compound & space group & case & functional & remark & result \\
\hline
In2Yb & P63/mmc & - & r2SCAN & - & unscreened plasma energy of free electrons 2.47 eV; least unscreened plasma energy over polarisations 1.71 eV; lowest plasmon 11.70 eV; sunlight absorbed by an opaque piece 43 %; daylight through a 10 nm film 11 %; width of hyperbolic range 0.00 eV \\
Ag8Ge & C2/m & - & HSE06 & doubtful & density of states within about 0.4 eV of the Fermi level 0.218 states/eV per atom \\
C16H8N4O4 & P-1 & - & r²SCAN+rVV10 & - & energy above hull 221 meV/atom; cohesive energy 5.60 eV/atom; density 1.75 g/cm³ \\
Al4GaN5 & I4/m & - & PBEsol & - & mean electron mass 0.44 electron masses \\
a-Y0.8B0.2O1.5/4H-SiC insulator-semiconductor interface & - & - & r²SCAN with hybrid band edges & a learned potential made the glass; this method failed a lab check: barrier for electrons & electron barrier 0.459 eV \\
VW2Te2Se4 & P3m1 & - & r²SCAN+rVV10 & - & nearest neighbours (W–Se) 2.55 Å; nearest neighbours (V–Te) 2.66 Å \\
Au3K3Sb2 & R-3m & K_Au center, at the defect's most favorable μ limit & r²SCAN+rVV10 with HSE06 band edges & - & formation energy with Fermi level in mid gap 1.39 eV \\
ZrO2(101) (tetragonal zirconia type)/TiN(001) interface & - & - & r²SCAN+rVV10 & - & spacing 1.91 Å \\
Au5MnPd2 & Pbam & - & r2SCAN & - & electrons per atom (filled shells, Mn 3d) 5.4; band centre from the Fermi level (filled shells, Mn 3d) -3.39 eV; electrons per atom (filled shells, Pd 4d) 9.5; band centre from the Fermi level (filled shells, Pd 4d) -2.37 eV; electrons per atom (filled shells, Au 5d) 9.7; band centre from the Fermi level (filled shells, Au 5d) -4.31 eV \\
CuFrNaPo2 & I-4m2 & - & r2SCAN & - & density 6.923 g/cm³; mean distance to the nearest neighbour 3.162 Å; lattice constant a 5.080 Å; lattice constant c 13.53 Å; mean distance from the Na site to its 8 nearest neighbours 3.264 Å \\
Hf2Pt3 & Cmcm & - & r2SCAN & - & energy of formation -1.2 eV per atom \\
CuAlSnS4 & Imma & at 600 K & r2SCAN & - & lattice thermal conductivity (a) 3.1 W/(m K); lattice thermal conductivity (b) 3.1 W/(m K); lattice thermal conductivity (c) 2.8 W/(m K) \\
BeSe2Zn & P-4m2 & - & PBEsol & - & lowest optical phonon at the zone centre (negative if imaginary) 98.77 cm⁻¹; mean lattice thermal conductivity at 300 K 22.93 W/(m K); lattice thermal conductivity across the c axis at 300 K 24.86 W/(m K); lattice thermal conductivity along the c axis at 300 K 19.05 W/(m K); mean lattice thermal conductivity at 300 K with a single isotope of each element 25.59 W/(m K) \\
Ag2CaF8 & I422 & - & r²SCAN with spin–orbit coupling & - & undoped Seebeck coefficient with scattering by density of states (900 K) 85 μV/K \\
As8SbSi2Te6Y & P3 & - & r²SCAN+rVV10 & - & energy of formation -0.3 eV per atom \\
wolframite-type MnMoO4 & - & - & MS-PBEl & - & net moment 0.8 μB per atom \\
PbSe2 & I4/mcm & - & LDA & - & volume 25 Å³ per atom \\
film of largely disordered Zn on a-HfO2, with 4.5 O/nm² at the interface & - & - & r2SCAN & a learned potential made the glass; this method failed its lab check & effective work function 4.283 eV \\
C2N4NbTi5 & P3m1 & Vac_N^0 center (site 2 of 4), 48 atoms/cell & PBEsol & - & density of states within about 0.4 eV of the Fermi level 0.344 states/eV per atom \\
HS2Ta & P63/mmc & - & r²SCAN+rVV10 & - & barrier to sliding 1.89 meV/Å²; barrier to sliding, at the harder gap if there are two 1.89 meV/Å² \\
O3Sc2 & R-3c & Cd_Sc center & the study of a defect (r²SCAN, against HSE06's band edges) & - & defect's formation energy in mid-gap, under the growth that favours it 0.30 eV \\
BaPtGe3 & I4mm & Pd substituting for Pt, 1 in 5 & optB88-vdW & doubtful: it includes the strain energy of another functional's geometry & substitution energy 0.4 eV \\
Ga4MgMnSe8 & P-4 & - & HSE06 & - & calculated band gap 2.8 eV \\
HoLiO2 & P21/c & p-type transport & HSE06 & - & Seebeck coefficient at 900 K (doping 1e+18 per cm³) 838 μV/K; Seebeck coefficient at 900 K (doping 1e+19 per cm³) 640 μV/K; Seebeck coefficient at 900 K (doping 1e+20 per cm³) 441 μV/K; Seebeck coefficient at 900 K (doping 1e+21 per cm³) 242 μV/K \\